Calculated properties

Formula & Space group & System & Method & Remark & Result \\
\hline
PbBaSe2 & P63/mmc & same cell size and shape as BaCaSe2 & HSE06 & - & lowest zone-centre optic mode frequency (negative when imaginary) 34.24 1/cm \\
AuAg5Ba6 & Cmmm & - & r²SCAN & - & λ at the reflectance dip 640 nm; reflectivity at the bottom of the spectral dip 24 % \\
SrZnF6 & P-1 & - & r²SCAN & - & second-order elastic constant C11 78.5 GPa; second-order elastic constant C12 26.5 GPa; second-order elastic constant C13 27.9 GPa; second-order elastic constant C22 51.4 GPa; second-order elastic constant C23 23.8 GPa; second-order elastic constant C33 49.4 GPa \\
Ga2Au2HfSc & P-6m2 & - & r²SCAN & - & formation enthalpy -0.68 eV per atom \\
Cr4MnCdSe8 & F-43m & - & r²SCAN & - & VBM offset between the two spin channels 0.57 eV; spin splitting between the conduction band edges 0.37 eV \\
AuPd15Hf4 & P4/mmm & - & r²SCAN & - & reflectance at 450 nm 62 %; reflectance at 550 nm 60 %; reflectance at 633 nm 54 %; reflectance at 650 nm 53 % \\
TiGe & P-6m2 & same cell size and shape as SnGe & r²SCAN & - & DOS within ~0.2 eV of EF 0.689 states/eV per atom; near-EF spin polarization 98.05 %; largest local magnetic moment (spin contribution) 0.628 Bohr magnetons \\
Fe5Mn3Ca5Sr3O24 & P1 & - & r2SCAN+U & - & second-order elastic constant C24 -1.3 GPa; second-order elastic constant C25 0.1 GPa; second-order elastic constant C26 -2.8 GPa; second-order elastic constant C34 -1.6 GPa; second-order elastic constant C35 2.3 GPa; second-order elastic constant C36 1.5 GPa \\
InPd3 & Pm-3m & -1% uniaxial strain parallel to [001] & HSE06 & - & volume per atom 16.0 Å³/atom \\
V3PdAg & I4mm & - & r2SCAN+SOC & - & m_orb(Pd) for M ∥ [1 −1 0] 0.001 Bohr magnetons; m_orb(Pd) for M ∥ [110] 0.005 Bohr magnetons \\
IrLa4O7 & C2/m & gap: HSE06 & an index that was given by hand & with an index that was given by hand & reticle-induced offset in best focus between two pitches 11.3 nm; layer thickness d (OD = 3, λ = 193 nm) 93 nm; dense-line contrast of the mask 100 %; film n at 193 nm 3.65; extinction coefficient κ of the film at a wavelength of 193 nm 1.05 \\
Ag3Co(NH3)2(CN)6 & C2/c & - & r2SCAN+rVV10 & - & theoretical direct band gap 3.24 eV \\